Computed values

formula; space group; method; ρ × λ (worst axis) [×10⁻¹⁶ Ω m²]
ordered Hf0.5Zr0.5PdCuAl; P-4m2; r²SCAN; 16.8